First-principles data

| formula | symmetry | system | functional | remark | result |
|---|---|---|---|---|---|
| MnTiO3 | R3c | - | r²SCAN+U and HSE06 | signs depend on the cell's orientation | piezoelectric strain coefficient (d15) 38.9 pC/N; piezoelectric strain coefficient (d22) 10.4 pC/N; piezoelectric strain coefficient (d31) -0.9 pC/N; piezoelectric strain coefficient (d33) 13.8 pC/N |
| InSe on PdSe2 | - | - | r²SCAN+rVV10 with HSE06 band edges | this method failed a lab check: barrier for holes | hole barrier from the lower sheet into the upper 0.521 eV |
| Nb₂Mo₃ | #166 | under 6 GPa pressure | DFT-r2SCAN | - | density of states within about 0.2 eV of the Fermi level 0.534 states/eV per atom |
| mercurous sulphate | #13 | - | r²SCAN+rVV10 | - | electron mass (at 7° from a) 0.23 m_e; electron mass (at 7° from the normal to the ab plane) 0.61 m_e; electron mass (along b) 0.66 m_e |
| DyNiIn₂ | #63 | - | DFT-r2SCAN | - | interband ε2 (3 eV) 15; interband ε2 (5 eV) 8.6 |
| Mg4ZnSTe4 | P1 | - | DFT-r2SCAN | - | formation energy -1.04 eV/atom |
| TiNi₆Ga | #123 | - | DFT-r2SCAN | - | resistivity times mean free path along worst axis 18.5 ×10⁻¹⁶ Ω m²; spin polarisation of current 0.0 % |
| Cd₅Hg₂Se₇ | #1 | neutral missing Cd atom (site 2 of 5), periodic cell with 28 atoms | DFT-r2SCAN | - | mean outward shift of the defect site's first shell of neighbours -0.188 Å; largest shift of a host atom 0.242 Å |
| Ti₂Sn | #63 | (001) surface, 11.1 Å thick | DFT-HSE06 | doubtful: it includes the strain energy of another functional's geometry | surface energy 1.75 J/m2 |
| HfCo4In | F-43m | - | DFT-r2SCAN | - | field gradient Vzz (Hf) 0.00 ×10²¹ V/m²; field gradient Vzz (Co) -4.12 ×10²¹ V/m²; field gradient's asymmetry (Co) 0.00; quadrupole coupling size (Co) 41.8 MHz; highest NQR line (Co) 8.96 MHz; field gradient Vzz (In) 0.00 ×10²¹ V/m² |
| C₁₂H₁₄F₃NO₄SSn | #2 | - | r²SCAN+rVV10 | - | nearest neighbours (H–C) 1.08 Å; nearest neighbours (C–O) 1.31 Å; nearest neighbours (C–F) 1.33 Å; nearest neighbours (N–C) 1.33 Å; nearest neighbours (O–S) 1.44 Å; nearest neighbours (Sn–O) 2.13 Å |
| calcium magnesium nitride | #164 | C atom occupying a N lattice site | r²SCAN with HSE06 band edges | - | transition level above valence band (+2/+1) 0.17 eV; transition level below conduction band (+2/+1) 3.08 eV; transition level above valence band (+1/0) 0.69 eV; transition level below conduction band (+1/0) 2.56 eV; transition level above valence band (0/-1) 1.45 eV; transition level below conduction band (0/-1) 1.80 eV |